{"compound": "Al4NP2As", "space_group": "No. 156", "method": "PET-MAD-S 1.6 (machine-learned potential)", "unit-cell volume (Z = 1) [Å³]": 146.9}
{"compound": "SrZrAsH", "space_group": "No. 129", "method": "GGA-PBEsol", "cell volume (8 atoms) [Å³]": 163.0}
{"compound": "MgPd2Zn intermetallic", "space_group": "No. 225", "method": "DFT-LDA", "volume of the unit cell [Å³]": 223.4, "number of formula units Z": 4, "volume per atom [Å³]": 13.96}
{"compound": "Ag3Ni3Sn2", "space_group": "P4mm", "method": "GGA-PBEsol", "volume of the unit cell (Z = 1) [Å³]": 121.9}
{"compound": "CaAgSb (calcium silver antimonide)", "space_group": "No. 62", "method": "HSE", "volume of the conventional unit cell (Z = 4) [Å³]": 302.1}
{"compound": "La2Ge2NH", "space_group": "No. 38", "method": "r²SCAN", "unit cell volume (12 atoms) [Å³]": 246.1}
{"compound": "Ag2Sn3PbAs6", "space_group": "P1", "method": "GGA-PBEsol", "cell volume V [Å³]": 333.6, "number of atoms in the cell": 12}
{"compound": "BiCu6Mg4SbO12", "space_group": "No. 162", "method": "r²SCAN+rVV10", "volume of the unit cell (24 atoms) [Å³]": 288.7}
{"compound": "Ta3Nb3W2 intermetallic", "space_group": "No. 47", "method": "DFT-LDA", "volume of the unit cell [Å³]": 133.6, "number of formula units Z": 1}
{"compound": "ReB3", "space_group": "R-3m", "method": "GGA-PBEsol", "unit cell volume (hexagonal axes) [Å³]": 215.6, "number of formula units Z": 6, "volume per atom [Å³]": 8.982}
{"compound": "Ba2MgH6 (barium magnesium hydride)", "space_group": "No. 164", "method": "r²SCAN", "conventional cell volume [Å³]": 126.8, "number of atoms in the cell": 9, "volume per atom [Å³]": 14.09}
{"compound": "Hf2Ti3O10 (hafnium titanium oxide)", "space_group": "No. 166", "method": "r²SCAN+rVV10", "cell volume (hexagonal axes) [Å³]": 438.7, "number of formula units Z": 3, "volume per atom [Å³]": 9.748}